Computed values

r2SCAN run on Cs1 Li1 Te3 Zr1 [Cmcm] finished: magnetization M = 0.00 μ_B/atom